DFT results

formula; symmetry; functional; result
CdZn3Se3Te; R3m; PET-OMAD-S (machine-learned potential); "unit cell volume (hexagonal axes) 603.1 Å³; number of formula units Z 3"
Mg3Mn4O7; Immm; PET-OMat-S (machine-learned potential); "cell volume V 301.7 Å³; number of atoms in the cell 28"
In3VSe4; I-43m; PBEsol; "cell volume 424.0 Å³; number of formula units Z 2; volume per atom 26.50 Å³"
Zr2TiIr2In3; Amm2; r2SCAN; conventional cell volume (Z = 2) 309.3 Å³
WTiMo2S8; Pmm2; rev-vdW-DF2; "unit cell volume 216.2 Å³; number of formula units Z 1"
Zn3SnSeTe3; P4/mmm; PET-OMAD-S (machine-learned potential); "unit-cell volume 191.6 Å³; number of formula units Z 1; volume per atom 23.95 Å³"
Na4InBr5; I4/m; HSE06; "unit cell volume 588.1 Å³; number of atoms in the cell 20"
SrMgCuBi2; P3m1; MACE-MPA-0 (machine-learned potential); conventional cell volume (5 atoms) 150.5 Å³